Task: estimate the r²SCAN result for tetragonal MnNi15Sn4 in P4/mmm, tetragonal.
Answer: cell volume 246.0 Å³ and number of formula units Z 1

Q: What does r2SCAN+rVV10 give for monoclinic RbAlI3 in P21/c, monoclinic?
A: The cell volume is 855.0 Å³ and the number of formula units Z is 4.

Task: estimate the rVV10 result for monoclinic aluminum monotelluride in C2/m, monoclinic.
Answer: cell volume 256.5 Å³ and number of formula units Z 4

Task: estimate the BEEF-vdW result for B2 YCu.
Answer: cell volume (2 atoms) 42.76 Å³ and volume per atom 21.38 Å³

Q: What does revPBE give for trigonal RuIrAgCu in P3m1, trigonal?
A: The cell volume is 59.34 Å³ and the number of formula units Z is 1.

Task: estimate the r2SCAN+rVV10 result for trigonal InGaSbSe in P-3m1, trigonal.
Answer: cell volume (8 atoms) 234.2 Å³

Task: estimate the SCAN+rVV10 result for rhombohedral GeSb3 in R-3m, rhombohedral.
Answer: cell volume (hexagonal axes) 648.5 Å³ and number of atoms in the cell 24

Task: estimate the r2SCAN+rVV10 result for monoclinic BaSrAl8Te14 in C2, monoclinic.
Answer: cell volume (48 atoms) 1724 Å³